- MgTe:Li ([Li] = 10^17.65 cm⁻³, growth temperature 425 °C, anion share 1): r2SCAN log10 of the holes per cm³ 15.72, log10 of the solubility per cm³ 19.58, supersaturation -0.170 eV